{"compound": "Li7AgMg48Sc8O64", "space_group": "I4/mmm", "method": "r²SCAN", "cell volume V [Å³]": 2419, "number of atoms in the cell": 256}